Ni6CuAgAl4 (space group I4/mmm) by GGA-PBEsol → volume of the conventional unit cell (24 atoms) 284.6 Å³
Ca3Hf2ZrBi6 (space group C2/m) by r²SCAN → unit cell volume 716.4 Å³, number of formula units Z 2, volume per atom 29.85 Å³